Formula & Space group & Method & Average Bader volume of Ti [Å³] & Average Bader volume of Ir [Å³] & Average Bader volume of Sn [Å³] \\
\hline
cubic SnIrTi$_{6}$ & Pm$\bar{3}$ & DFT-r2SCAN & 12.8 & 29.3 & 27.0 \\